KClF4 [I4/mcm]; DFT-r2SCAN; density 2.50 g/cm³; energy above competing phases -97 meV/atom; cohesive energy 2.49 eV/atom
Co$_4$CuNb [F$\bar{4}$3m, cubic]; DFT-r2SCAN; density 8.931 g/cm³; mean distance to the nearest neighbour 2.479 Å; lattice constant a 6.632 Å; mean distance from the Cu site to its 16 nearest neighbours 2.780 Å